Formula & Symmetry & Method & Result \\
\hline
Mo₂SiO₇ & P2₁ & r2SCAN+rVV10 & unit cell volume 259.0 Å³; number of atoms in the cell 20 \\
ErCo₂Si₂ & I4/mmm & DFT (r2SCAN) & unit cell volume (Z = 2) 141.5 Å³ \\